Ca2MgGa7 [P-4m2] was studied in DFT (r2SCAN), where its permittivity at 633 nm (ε1) equals 7.7 and its permittivity at 633 nm (ε2) equals 34.
Within r2SCAN+rVV10, InSnSe [I4/mmm, No. 139] is found to have a permittivity at 633 nm (ε1) of -2.2 and a permittivity at 633 nm (ε2) of 23.
Pd4AuTe8 [R-3m] was studied in r2SCAN+rVV10, where its permittivity at 633 nm (ε1) equals -8.5 and its permittivity at 633 nm (ε2) equals 16.
BaZn2 [C2/m, No. 12] was studied in DFT (r2SCAN), where its permittivity at 633 nm (ε1) equals -3.0 and its permittivity at 633 nm (ε2) equals 14.
Pd4Au5Zn [P4/mmm, No. 123] was studied in DFT (r2SCAN), where its permittivity at 633 nm (ε1) equals -9.9 and its permittivity at 633 nm (ε2) equals 15.
Ru4Al3P [Pmmm, No. 47] was studied in DFT (r2SCAN), where its permittivity at 633 nm (ε1) equals 6.6 and its permittivity at 633 nm (ε2) equals 7.4.
Pd2Pt5Bi [Pbam, No. 55] was studied in DFT (r2SCAN), where its permittivity at 633 nm (ε1) equals -12 and its permittivity at 633 nm (ε2) equals 25.
SrRh6GeSb3 [P-6m2, No. 187] was studied in DFT (r2SCAN), where its permittivity at 633 nm (ε1) equals 4.4 and its permittivity at 633 nm (ε2) equals 20.
Within DFT (r2SCAN), In8Ga6Sn [R-3, No. 148] is found to have a permittivity at 633 nm (ε1) of -40 and a permittivity at 633 nm (ε2) of 25.
PtAg [Pmmn, No. 59] was studied in DFT (r2SCAN), where its permittivity at 633 nm (ε1) equals -9.7 and its permittivity at 633 nm (ε2) equals 14.
Within DFT (r2SCAN), Ti2Mo2Rh [I4/mmm, No. 139] is found to have a permittivity at 633 nm (ε1) of 3.3 and a permittivity at 633 nm (ε2) of 35.
Sc8As4PS3 [R-3m, No. 166] was studied in DFT (r2SCAN), where its permittivity at 633 nm (ε1) equals 7.1 and its permittivity at 633 nm (ε2) equals 7.0.
Within DFT (r2SCAN), Zr2Ir4Zn3 [C2/m, No. 12] is found to have a permittivity at 633 nm (ε1) of 6.3 and a permittivity at 633 nm (ε2) of 21.
Within DFT (r2SCAN), Ca2PdSn [Amm2, No. 38] is found to have a permittivity at 633 nm (ε1) of -6.2 and a permittivity at 633 nm (ε2) of 12.
La2GeTe [Pmmn, No. 59] was studied in r2SCAN+rVV10, where its permittivity at 633 nm (ε1) equals 6.7 and its permittivity at 633 nm (ε2) equals 9.3.
CaMg2Rh2 [P4/mbm, No. 127] was studied in DFT (r2SCAN), where its permittivity at 633 nm (ε1) equals -0.73 and its permittivity at 633 nm (ε2) equals 15.